N₄Sc₄Ti (I4/m, no. 87) was studied in DFT-r2SCAN, where its linear strain along a (%) per 1% increase in volume equals 0.34 and its linear strain along c (%) per 1% increase in volume equals 0.33. Within r²SCAN+U, NiSO4·H2O (C2/c) is found to have a linear strain along a (%) per 1% increase in volume of 0.16, a Δb/b (%) per 1% ΔV/V of 0.38 and a linear strain along c (%) per 1% increase in volume of 0.29. Within DFT-r2SCAN, calcium ferrite-type Al₂CaO₄ is found to have a linear strain along a (%) per 1% increase in volume of 0.38, a Δb/b (%) per 1% ΔV/V of 0.31 and a linear strain along c (%) per 1% increase in volume of 0.31. Within r²SCAN+U, FeMgO₆Si₂ (C2/c, no. 15) is found to have a linear strain along a (%) per 1% increase in volume of 0.27, a Δb/b (%) per 1% ΔV/V of 0.47 and a linear strain along c (%) per 1% increase in volume of 0.32. SrNiF4 (Cmc21) was studied in r²SCAN+U, where its linear strain along a (%) per 1% increase in volume equals 0.13, its Δb/b (%) per 1% ΔV/V equals 0.53 and its linear strain along c (%) per 1% increase in volume equals 0.35. In3Se4 (R-3m) was studied in r²SCAN+rVV10, where its linear strain along a (%) per 1% increase in volume equals 0.17 and its linear strain along c (%) per 1% increase in volume equals 0.66. CuS₇SiY₃ (P6₃, no. 173) was studied in DFT-r2SCAN, where its linear strain along a (%) per 1% increase in volume equals 0.26 and its linear strain along c (%) per 1% increase in volume equals 0.47. Within DFT-r2SCAN, Ca₅Ge₃H (I4/mcm, no. 140) is found to have a linear strain along a (%) per 1% increase in volume of 0.30 and a linear strain along c (%) per 1% increase in volume of 0.41. OTl₂ (R3̄m, no. 166) was studied in r²SCAN+rVV10, where its linear strain along a (%) per 1% increase in volume equals 0.20 and its linear strain along c (%) per 1% increase in volume equals 0.61. Within r²SCAN+U, Ni₅O₈ (C2/m, no. 12) is found to have a linear strain along a (%) per 1% increase in volume of 0.61, a Δb/b (%) per 1% ΔV/V of 0.20 and a linear strain along c (%) per 1% increase in volume of 0.26. Ag2Ga2SeS3 (C2) was studied in DFT-r2SCAN, where its linear strain along a (%) per 1% increase in volume equals 0.38, its Δb/b (%) per 1% ΔV/V equals 0.34 and its linear strain along c (%) per 1% increase in volume equals 0.23. IrTi (P4/mmm, no. 123) was studied in DFT-r2SCAN, where its linear strain along a (%) per 1% increase in volume equals 0.33 and its linear strain along c (%) per 1% increase in volume equals 0.34. Within r²SCAN+rVV10, chalcopyrite ZnGeSb2 (I-42d) is found to have a linear strain along a (%) per 1% increase in volume of 0.34 and a linear strain along c (%) per 1% increase in volume of 0.32. Within DFT-r2SCAN, CGaV₃ (Cmcm, no. 63) is found to have a linear strain along a (%) per 1% increase in volume of 0.26, a Δb/b (%) per 1% ΔV/V of 0.49 and a linear strain along c (%) per 1% increase in volume of 0.24. NaCa2IO6 (P21/c) was studied in DFT-r2SCAN, where its linear strain along a (%) per 1% increase in volume equals 0.30, its Δb/b (%) per 1% ΔV/V equals 0.28 and its linear strain along c (%) per 1% increase in volume equals 0.40. Within DFT-r2SCAN, ClOTb (P4/nmm, no. 129) is found to have a linear strain along a (%) per 1% increase in volume of 0.15 and a linear strain along c (%) per 1% increase in volume of 0.70. TcH₃C₂O₂Cl₂ (P1̄, no. 2) was studied in r²SCAN+rVV10, where its linear strain along a (%) per 1% increase in volume equals 0.15, its Δb/b (%) per 1% ΔV/V equals 0.45 and its linear strain along c (%) per 1% increase in volume equals 0.50. Within DFT-r2SCAN, TiS (P-6m2) is found to have a linear strain along a (%) per 1% increase in volume of 0.38 and a linear strain along c (%) per 1% increase in volume of 0.23. Within DFT-r2SCAN, ThPd2Si2 (I4/mmm) is found to have a linear strain along a (%) per 1% increase in volume of 0.37 and a linear strain along c (%) per 1% increase in volume of 0.27. Within DFT-r2SCAN, Y6TeO12 (R-3) is found to have a linear strain along a (%) per 1% increase in volume of 0.33 and a linear strain along c (%) per 1% increase in volume of 0.34. Within r²SCAN+U, BiMnO₅P (P2₁/c, no. 14) is found to have a linear strain along a (%) per 1% increase in volume of 0.47, a Δb/b (%) per 1% ΔV/V of 0.26 and a linear strain along c (%) per 1% increase in volume of 0.27. CrF₆Ti (P1̄, no. 2) was studied in r²SCAN+U, where its linear strain along a (%) per 1% increase in volume equals 0.53, its Δb/b (%) per 1% ΔV/V equals 0.54 and its linear strain along c (%) per 1% increase in volume equals 0.10. Ho6MnTe2 (P-62m) was studied in r²SCAN+rVV10, where its linear strain along a (%) per 1% increase in volume equals 0.28 and its linear strain along c (%) per 1% increase in volume equals 0.44. ordered In₀.₅Al₀.₅P (P4̄m2, no. 115) was studied in DFT-r2SCAN, where its linear strain along a (%) per 1% increase in volume equals 0.33 and its linear strain along c (%) per 1% increase in volume equals 0.34.